| compound | symmetry | method | remark | result |
|---|---|---|---|---|
| RuAsSe | P21/c | HSE06 hybrid DFT | - | cell volume 207.2 Å³; number of formula units Z 4 |
| CuCo2VS4 | Cmm2 | r2SCAN meta-GGA | - | cell volume 302.1 Å³; number of formula units Z 2; volume per atom 18.88 Å³ |
| Co4AlNiPt4 | Cmmm | DFT (PBEsol) | - | cell volume 253.6 Å³; number of formula units Z 2 |
| Al3B5Sb5As3 | P3m1 | DFT (PBEsol) | - | cell volume 315.2 Å³; number of formula units Z 1 |
| Ga4Se2Te3S | P1 | BEEF-vdW | - | cell volume (10 atoms) 297.4 Å³ |
| Se | R-3m | r²SCAN+D3(BJ) | - | cell volume (hexagonal axes, 6 atoms) 155.0 Å³ |
| CaEu3Sn8 | P-3m1 | PET-OMat-S (machine-learned potential) | - | cell volume (12 atoms) 373.6 Å³; volume per atom 31.14 Å³ |
| Nb2O5 (niobia) | Pmm2 | MACE-MPA-0 (machine-learned potential) | - | cell volume 183.9 Å³; number of formula units Z 2; volume per atom 13.13 Å³ |
| Ag4CuMg5 | P4/mmm | r2SCAN meta-GGA | - | cell volume (10 atoms) 174.5 Å³ |
| GaCsSeTe | Pmm2 | DFT (PBE) | - | cell volume (Z = 1) 158.8 Å³ |
| Nb3RbO2N4 | Immm | r²SCAN+rVV10 | - | cell volume 607.2 Å³; number of formula units Z 4; volume per atom 15.18 Å³ |
| CdZnC2N4 | P2/m | PET-OMAD-S (machine-learned potential) | - | cell volume (8 atoms) 93.90 Å³ |
| Co3FeSc6Mg2 | I4mm | r2SCAN meta-GGA | - | cell volume 439.5 Å³; number of atoms in the cell 24 |
| inverse perovskite SrLiF3 | - | r²SCAN+rVV10 | - | cell volume 54.65 Å³; number of formula units Z 1; volume per atom 10.93 Å³ |
| Cd4Te3Se | P-43m | DFT (PBEsol) | - | cell volume 261.2 Å³; number of formula units Z 1 |
| TlCl (thallous chloride) | F-43m | DFT (PBEsol) | - | cell volume 347.8 Å³; number of atoms in the cell 8 |
| UO2(SeO4) (uranyl selenate) | P21/c | r²SCAN+D4 | - | cell volume 485.1 Å³; number of atoms in the cell 32; volume per atom 15.16 Å³ |
| ZrHf3O | Pm-3m | MACE-MPA-0 (machine-learned potential) | - | cell volume 90.18 Å³; number of formula units Z 1 |
| SnCd2SeS3 | Cm | PET-OMat-S (machine-learned potential) | - | cell volume (Z = 2) 400.5 Å³; volume per atom 28.60 Å³ |
| In2Al4P3Bi3 | P3m1 | r2SCAN meta-GGA | - | cell volume 331.9 Å³; number of formula units Z 1 |
| MnSmCsBr6 | P312 | r²SCAN+U+rVV10 | - | cell volume (9 atoms) 353.1 Å³; volume per atom 39.23 Å³ |
| Ga2InSc7S12 | P-1 | r²SCAN+rVV10 | - | cell volume 475.2 Å³; number of formula units Z 1 |
| Cs2PbF6 | P-3m1 | HSE06 hybrid DFT | - | cell volume 187.6 Å³; number of formula units Z 1; volume per atom 20.84 Å³ |
| BaFe2HfO6 | P4/mmm | DFT (PBE) | - | cell volume (10 atoms) 111.2 Å³ |
| GaPd2SrP | I4mm | r2SCAN meta-GGA | - | cell volume 188.6 Å³; number of atoms in the cell 10; volume per atom 18.86 Å³ |
| NaB6 | Pm-3m | r2SCAN meta-GGA | - | cell volume 71.47 Å³; number of formula units Z 1 |
| hexagonal lanthanum(III) oxide | P-3m1 | HSEsol | - | cell volume (Z = 1) 79.50 Å³; volume per atom 15.90 Å³ |
| Ni2B | I4/mcm | revPBE | - | cell volume 107.3 Å³; number of atoms in the cell 12 |
| CsMgI3 (cesium magnesium triiodide) | P63/mmc | PET-OMat-S (machine-learned potential) | - | cell volume 436.5 Å³; number of formula units Z 2 |
| Ga2PbS4 | Cccm | r2SCAN meta-GGA | - | cell volume (Z = 4) 660.2 Å³; volume per atom 23.58 Å³ |
| VTaO5 | P4/n | r2SCAN meta-GGA | - | cell volume (14 atoms) 184.9 Å³ |
| CsSrI3 (cesium strontium iodide) | P1 | PET-OMat-S+D3(BJ) (machine-learned potential) | doubtful | cell volume 259.5 Å³; number of atoms in the cell 5; volume per atom 51.90 Å³ |